When tetragonal MoBaO4 is calculated with G₀W₀@r2SCAN, before the exciton, the calculated G0W0 band gap without excitonic effects is 6.60 eV.